1. Pt5InGe (No. 123): r2SCAN meta-GGA energy of formation -0.5 eV/atom
2. Fe3PdAs4 (No. 11): r2SCAN meta-GGA energy of formation -0.1 eV/atom
3. Ca4TiN4 (No. 2): r2SCAN meta-GGA energy of formation -1.4 eV/atom
4. TlTaCl6 (No. 15): r2SCAN+rVV10 energy of formation -1.6 eV/atom